We ran the study of adsorption in HSE06+D4 (starting from r2SCAN's structures) on the (31-1) surface of Mg3Os2O8 (C2/m) (slab: large) and found that its HSE06-D4 adsorption energy of OH is 0.34 eV.